| compound | symmetry | theory | remark | total spin moment per formula unit [μB] |
|---|---|---|---|---|
| Co5FeGe3 | P6_3/mcm, #193 | DFT (PBEsol) | - | 4.46 |
| CuY2LiSe4 | Pmc2_1, #26 | r2SCAN meta-GGA | - | 0.00 |
| Eu2CN2Cl2 | C2/m | r2SCAN meta-GGA | - | 14.0 |
| Ba2InOsO6 | Fm-3m | HSE06 hybrid DFT | - | 0.00 |
| Ti5Co4Nb | P4/mmm, #123 | r2SCAN meta-GGA | doubtful | 3.35 |
| Mn3Y2Li2O10 | I4/mmm, #139 | PBE+U | another spin order may be lower | 8.99 |
| ZnHfN2 | Pna21 | r²SCAN+rVV10 | - | 0.00 |
| InHg2AgS4 | I-42m, #121 | r²SCAN+rVV10 | - | 0.00 |
| delta-TiN | - | revTPSS | - | 0.00 |
| Na2VO9S2 | Cc, #9 | r²SCAN+U+rVV10 | the magnetic order is undecided | 0.00 |
| CuLaS2 | P3m1, #156 | DFT (PBEsol) | - | 0.00 |
| Ni2LuB2C | I4/mmm, #139 | MS2 | - | 0.00 |